Computed values

La8P3Se4S (space group R-3m, #166); r²SCAN+rVV10; volume of the unit cell (hexagonal axes, 48 atoms): 1323 Å³; volume per atom: 27.57 Å³